Calculated properties

r2SCAN meta-GGA run on Ir3 Rh2 S8 [No. 12] finished: volume = 17 Å³ per atom